Calculated properties

1. RbCdCl3 (space group P63/mmc, no. 194): r2SCAN-L (remark: doubtful) hole mass (harmonic mean over directions) 1.251 m_e
2. I-42d CdGeAs2(100) on a P-4m2 InGaAs2(001) [zincblende (100)] substrate, fit 3: r2SCAN+rVV10 with dielectric-dependent hybrid r2SCAN band edges (remark: not checked against measurements) valence offset (film less substrate) 0.01 eV, conduction offset (film less substrate) -0.12 eV
3. Cs3PuBr7 (space group Cm, no. 8): r2SCAN+rVV10 sizes of spin moments (with spin-orbit coupling, Pu) 3.81 μB
4. HgCd4O5 (space group C2/m): r2SCAN with spin–orbit coupling (remark: The undoped crystal's own electrons and holes change the coefficient by 10 μV/K or more up to 10²¹ per cm³ at 300 K, up to 10²¹ at 600 K and up to 10²¹ at 900 K, and the second set's often at heavier doping and lower temperature too. Those values hang on the overlap, and on giving electrons and holes the same relaxation time. r2SCAN can close a real gap) undoped conductivity over relaxation time (300 K) 18 ×10¹⁸ per Ω m s, undoped conductivity over relaxation time (600 K) 22 ×10¹⁸ per Ω m s, undoped conductivity over relaxation time (900 K) 27 ×10¹⁸ per Ω m s
5. YPtSn (space group Pnma): r2SCAN meta-GGA unscreened plasma energy of free electrons 3.91 eV, least unscreened plasma energy over polarisations 3.21 eV, lowest plasmon 14.27 eV, sunlight absorbed by an opaque piece 49 %, daylight through a 10 nm film 36 %, width of hyperbolic range 0.00 eV
6. Mn2Zr3Se8 (space group C2/m, no. 12): HSE06 hybrid DFT electronic permittivity 9.06, refractive index 3.01, birefringence 0.274, reflectance below the gap 0.251, electronic polarisability 55.0 Å³ per formula unit
7. BaMgIr (space group P4/nmm, no. 129): r2SCAN meta-GGA bulk modulus 41 GPa
8. Ca2Pd4ZnSi3 (space group P-4m2, no. 115): r2SCAN meta-GGA interband ε2 (0.5 eV) 85, interband ε2 (0.75 eV) 54, interband ε2 (1 eV) 31, interband ε2 (1.25 eV) 19, interband ε2 (1.5 eV) 17, interband ε2 (2 eV) 11
9. Li2Pb3ThTe6 (space group C2/m): r2SCAN+rVV10 volume 32 Å³/atom
10. C15H15N3S (space group P-1, no. 2): r2SCAN with spin–orbit coupling valence spin splitting 0.00 meV, valence spin splitting coefficient α 0.00 eV Å, conduction spin splitting 0.00 meV, conduction spin splitting coefficient α 0.00 eV Å
11. RbCrSnSe4 (space group Pm, no. 6), indium substituting for tin, site fraction 1/4: HSE06 hybrid DFT calculated widest gap near the Fermi level 0.360 eV, calculated gap between filled and empty levels 0.000 eV, net spin moment of the cell 11 μB, largest spin moment on one atom 3.153 μB
12. PdSnSe3 (space group C2/m): r2SCAN+rVV10 distance to the next valence band 0.40 eV
13. (13-3)-oriented CuGe2P3 surface (space group Cc, no. 9): r2SCAN meta-GGA surface energy 0.9 J/m2
14. 2H-WS2 (space group P63/mmc, no. 194), interstitial fluorine, growth conditions most conducive to defect formation: r2SCAN+rVV10 with HSE06 band edges formation energy with Fermi level in mid gap 1.84 eV
15. Hf4RhPd3 (space group Pm): r2SCAN meta-GGA calculated band gap with spin-orbit coupling 0.00 eV
16. Sc3InS6 (space group R3, no. 146): r2SCAN meta-GGA volume 21 Å³/atom
17. CuSnO(AsO4) (space group C2/c, no. 15): r2SCAN meta-GGA colour CIELAB (L*) 41, colour CIELAB (a*) -5, colour CIELAB (b*) 1, colour CIELAB (C*) 5
18. Zr6GaBi (space group Pm-3, no. 200): r2SCAN meta-GGA field gradient Vzz (Zr) 8.59 ×10²¹ V/m², field gradient's asymmetry (Zr) 0.46, quadrupole coupling size (Zr) 36.6 MHz, highest NQR line (Zr) 10.6 MHz, field gradient Vzz (Ga) 0.00 ×10²¹ V/m², field gradient Vzz (Bi) 0.00 ×10²¹ V/m²
19. Ca3Cu8Sn4 (space group P63mc): r2SCAN meta-GGA (remark: metallic, and in good metals electrons carry most of the heat) bulk over shear modulus 2.21, longitudinal sound speed 4.36 km/s, transverse sound speed 2.31 km/s, mean sound speed 2.59 km/s, Debye temperature 292 K, minimum lattice thermal conductivity 0.72 W/(m K)
20. (010)-oriented Y5Fe2Te2 surface (space group Cmcm, no. 63), outermost layer 2 Y, subsurface Fe: r2SCAN+rVV10 surface energy 0.9 J/m2
21. Fe2RuP4 (space group Pmn21): r2SCAN+rVV10 density 6.33 g/cm³, cohesive energy 4.89 eV/atom, states at Fermi level 0.04 per eV per atom
22. Ba3Pt2 (space group R-3, no. 148): r2SCAN meta-GGA ratio of the second-greatest to the greatest of the three principal plasma energies 1, share of sunlight that a flat surface absorbs 55 %, transmittance of daylight through a film 10 nm thick 46 %, plasmonic quality −ε1/ε2 at 633 nm 0.00, reflectance at 633 nm 35 %, contrast of the reflectance between polarisations at 633 nm 4 points
23. cotunnite HfO2 (space group Pnma), Eu on Hf's site, in the growth that favours it most: r2SCAN with HSE06 band edges formation energy with Fermi level at valence band top (charge 0) 2.51 eV, formation energy with Fermi level at valence band top (charge -1) 3.44 eV, formation energy with Fermi level at valence band top (charge -2) 7.34 eV, formation energy with Fermi level at valence band top (charge -3) 12.61 eV
24. Cd5TeS4 (space group I-4m2), interstitial H: DD-RSH-CAM (remark: further charges may be stable) transition level above valence band (+1/-1) 1.66 eV, transition level below conduction band (+1/-1) 0.10 eV